Computed values

- dysprosium orthogallate (Pnma): PBEsol, with HSE06's band energies acoustic phonons' share of the electrons' resistance, to the nearest 5% 0.00 %, momentum relaxation time of electrons 29 fs, electron mobility from full matrix elements, along the best axis 130 cm²/(V s), size of the Seebeck coefficient with 10¹⁸ electrons per cm³, by that model 330 μV/K, electrons' density-of-states mass on HSE06's bands 0.42 mₑ, weighted electron mobility, the mobility times the density-of-states mass to the power 3/2 32 cm²/(V s)
- Ag1 Al3 As2 Se2 (P-4m2): PBEsol, with HSE06's band energies acoustic phonons' share of the electrons' resistance, to the nearest 5% 0.00 %, momentum relaxation time of electrons 92 fs, electron mobility from full matrix elements, along the best axis 940 cm²/(V s), size of the Seebeck coefficient with 10¹⁸ electrons per cm³, by that model 230 μV/K, electrons' density-of-states mass on HSE06's bands 0.16 mₑ, acoustic phonons' share of the holes' resistance, to the nearest 5% 5 %